DFT results

Pd3CaBa2O6 in Fmmm, No. 69, H at an interstitial site by r²SCAN with HSE06 band edges (remark: further charges may be stable) -> (0/+) defect level above the top of the valence band 1.78 eV, donor ionization energy (0/+) 1.28 eV, acceptor ionization energy (−/0) 2.47 eV, (−/0) defect level below the bottom of the conduction band 0.59 eV